1. YbCr2Si2 (I4/mmm): r2SCAN meta-GGA volume-normalized absorption cross section of a small nanosphere in water (400–700 nm) 14 μm²/μm³, volume-normalized absorption cross section of a small nanosphere in water (700–1350 nm) 6.4 μm²/μm³